Simulation summary

[r²SCAN] Pb2VO2(SeO3)2Cl (P21): volume of the unit cell (Z = 2) = 444.4 Å³, volume per atom = 15.87 Å³
[GGA-PBE] wurtzite GaAs (No. 186): volume of the unit cell = 95.05 Å³, number of atoms in the cell = 4
[rMS-RPBEl] Pd₃Zn (No. 187): volume of the unit cell (Z = 1) = 58.17 Å³
[r²SCAN] ScPd2B (P6222): volume of the unit cell = 178.3 Å³, number of formula units Z = 3
[GGA-PBE] VF₃ (No. 167): volume of the unit cell (hexagonal axes) = 324.6 Å³, number of atoms in the cell = 24
[r²SCAN+rVV10] (H₃O)Na₃(UO₂)₂(SeO₃)₄·H₂O (No. 2): volume of the unit cell = 846.7 Å³, number of formula units Z = 2, volume per atom = 13.23 Å³
[GGA-PBEsol] Ga₃BAsBi₃ (No. 8): volume of the unit cell (Z = 2) = 418.1 Å³, volume per atom = 26.13 Å³
[HSE06] LuAgF₄ (No. 143): volume of the unit cell (Z = 3) = 230.0 Å³, volume per atom = 12.78 Å³
[r²SCAN] Ag₅Au (No. 47): volume of the unit cell (6 atoms) = 103.9 Å³
[GGA-PBEsol] Ta2Ru (P4/mmm): volume of the unit cell = 97.13 Å³, number of formula units Z = 2
[r²SCANh] Ga₃AlP₂As₂ (No. 42): volume of the unit cell = 684.4 Å³, number of formula units Z = 4, volume per atom = 21.39 Å³
[r²SCAN] BaRhPt3Au (P-6m2): volume of the unit cell (6 atoms) = 117.1 Å³, volume per atom = 19.51 Å³
[r²SCANh] Hg₈Zn₇TiO₁₆ (No. 12): volume of the unit cell (Z = 2) = 856.3 Å³, volume per atom = 13.38 Å³
[r²SCAN] Sr₈Ag₂Zn (No. 12): volume of the unit cell (Z = 2) = 888.8 Å³, volume per atom = 40.40 Å³
[PET-OMat-S (machine-learned potential)] Mn₆CoNi (No. 187): volume of the unit cell (Z = 1) = 84.97 Å³
[r²SCANh] Ca₂BeSb₂ (No. 122): volume of the unit cell (20 atoms) = 521.4 Å³
[PBE+D3(BJ)] TaSTe (No. 187): volume of the unit cell = 129.1 Å³, number of formula units Z = 2
[r²SCAN] BaInPbH (P3m1): volume of the unit cell (Z = 1) = 110.9 Å³
[MACE-MPA-0+D3(BJ) (machine-learned potential)] In₂Ga₂AlAs₅ (No. 44): volume of the unit cell (20 atoms) = 501.3 Å³
[r²SCAN] Zn₅HgSe₃Te₃ (No. 156): volume of the unit cell = 320.7 Å³, number of atoms in the cell = 12
[GGA-PBEsol] Ta3VC2P2 (P-3m1): volume of the unit cell = 202.3 Å³, number of formula units Z = 2
[r²SCAN] Sr₃CaHfO₆ (No. 167): volume of the unit cell (hexagonal axes) = 1001 Å³, number of formula units Z = 6
[PBE+D2] hexagonal FeSe (P63/mmc): volume of the unit cell = 61.14 Å³, number of formula units Z = 2
[r²SCAN] Zr₄CN₃ (No. 47): volume of the unit cell = 98.51 Å³, number of atoms in the cell = 8